Computed values

With r²SCAN, we obtain for Sc$_{6}$Zr$_{2}$CN$_{6}$ [Fm$\bar{3}$m, #225] a conventional cell volume of 753.0 Å³, a number of atoms in the cell of 60 and a volume per atom of 12.55 Å³.
Calculations on ordered HfSe$_{2}$Br$_{1.5}$Cl$_{0.5}$ [P1, #1] with rVV10 yield a cell volume V of 274.3 Å³ and a number of atoms in the cell of 10.
With r²SCAN, we obtain for YSbF$_{6}$ [Pm, #6] a unit-cell volume (8 atoms) of 103.1 Å³ and a volume per atom of 12.89 Å³.
Calculations on phenakite-type Li$_{2}$BeF$_{4}$ with PBE yield a cell volume V (hexagonal axes, 126 atoms) of 1419 Å³.
Calculations on FrBaF3 [R3c] with PET-MAD-S 1.6 (machine-learned potential) yield a unit-cell volume (hexagonal axes, Z = 6) of 777.0 Å³.
With HSE06, we obtain for Ti$_{3}$HfCN$_{3}$ [P4/mmm, #123] a cell volume of 81.14 Å³ and a number of atoms in the cell of 8.
Calculations on CaW$_{2}$O$_{2}$(PO$_{4}$)$_{2}$ [Fddd, #70] with r2SCAN+U yield a cell volume of 1439 Å³ and a number of atoms in the cell of 120.
With HSE06, we obtain for Ba$_{2}$Cu(PO$_{4}$)$_{2}$ [C2/m, #12] a unit cell volume (26 atoms) of 418.6 Å³.
With r2SCAN+D4, we obtain for antifluorite Li$_{2}$Se a volume of the conventional unit cell (12 atoms) of 211.7 Å³.
With r2SCAN+rVV10, we obtain for GaAlS$_{3}$ [R3m, #160] a unit-cell volume (hexagonal axes) of 293.0 Å³, a number of formula units Z of 3 and a volume per atom of 19.53 Å³.
Calculations on CsGeSbBr6 [P312] with r²SCAN yield a unit cell volume of 373.3 Å³, a number of formula units Z of 1 and a volume per atom of 41.48 Å³.
With PET-OMat-S (machine-learned potential), we obtain for ZnPd$_{3}$ [P6$_{3}$/mmc, #194] a volume of the unit cell of 119.9 Å³ and a number of formula units Z of 2.
Calculations on NaInSnF$_{6}$ [P312, #149] with MS-B86bl yield a volume of the conventional unit cell of 178.6 Å³, a number of atoms in the cell of 9 and a volume per atom of 19.84 Å³.
With r²SCAN, we obtain for Hf$_{3}$B$_{2}$ [P4/mbm, #127] a cell volume (10 atoms) of 145.4 Å³.
With PBE+D3(BJ), we obtain for AuAgO$_{8}$Cl$_{2}$ [R3m, #160] a cell volume (hexagonal axes, 36 atoms) of 767.8 Å³.
With PET-OMat-S (machine-learned potential), we obtain for Sr$_{4}$AgAu$_{2}$Bi [R$\bar{3}$m, #166] a unit-cell volume (hexagonal axes, Z = 3) of 752.7 Å³.
Calculations on BaMgH$_{3}$Br [Pnma, #62] with r2SCAN0 yield a unit-cell volume (24 atoms) of 430.3 Å³ and a volume per atom of 17.93 Å³.
Calculations on LiInSSe [I2$_{1}$2$_{1}$2$_{1}$, #24] with r²SCAN yield a volume of the conventional unit cell of 391.9 Å³ and a number of formula units Z of 4.
With r2SCAN+rVV10, we obtain for Ag$_{3}$Nb$_{7}$O$_{19}$ [P6$_{3}$/m, #176] a volume of the conventional unit cell of 696.0 Å³, a number of formula units Z of 2 and a volume per atom of 12.00 Å³.
Calculations on HfZr$_{3}$V$_{4}$Ge$_{4}$ [I4mm, #107] with HSE06 yield a volume of the conventional unit cell of 398.2 Å³, a number of formula units Z of 2 and a volume per atom of 16.59 Å³.
With HISS, we obtain for TaAu$_{3}$ [Fm$\bar{3}$m, #225] a conventional cell volume (16 atoms) of 273.5 Å³ and a volume per atom of 17.09 Å³.
With rVV10, we obtain for VZrS3Te [P3m1] a volume of the unit cell of 137.2 Å³ and a number of formula units Z of 1.
With HSE06, we obtain for TaSbO$_{5}$ [P2/c, #13] a unit cell volume of 658.0 Å³ and a number of formula units Z of 8.
Calculations on Sr$_{4}$Pd [Pm$\bar{3}$m, #221] with r²SCAN yield a volume of the conventional unit cell of 227.7 Å³, a number of formula units Z of 1 and a volume per atom of 45.54 Å³.
With PBEsol, we obtain for Mg$_{2}$Cu [Fddd, #70] a volume of the unit cell of 844.8 Å³, a number of atoms in the cell of 48 and a volume per atom of 17.60 Å³.
With PBE, we obtain for PbZrNBi [P3m1] a cell volume V of 100.7 Å³, a number of formula units Z of 1 and a volume per atom of 25.18 Å³.
With LDA, we obtain for Cs$_{2}$KOI [P4/mmm, #123] a unit cell volume of 167.1 Å³, a number of formula units Z of 1 and a volume per atom of 33.42 Å³.
With r²SCAN, we obtain for Ta5WN6 [P-6] a volume of the unit cell of 135.3 Å³ and a number of formula units Z of 1.
With r2SCAN+D3(BJ), we obtain for SnPtS$_{2}$Se$_{2}$ [P2/m, #10] a volume of the unit cell of 135.4 Å³, a number of atoms in the cell of 6 and a volume per atom of 22.57 Å³.
Calculations on K$_{5}$IO$_{6}$ [C2/m, #12] with r²SCAN yield a conventional cell volume of 413.0 Å³, a number of atoms in the cell of 24 and a volume per atom of 17.21 Å³.
With PBEsol, we obtain for layered perovskite Sr$_{2}$Nb$_{2}$O$_{7}$ [Cmc2$_{1}$, #36] a unit cell volume of 602.8 Å³ and a number of atoms in the cell of 44.
With PBE, we obtain for GaSc$_{2}$InN$_{4}$ [I4/mmm, #139] a unit-cell volume of 185.8 Å³, a number of formula units Z of 2 and a volume per atom of 11.61 Å³.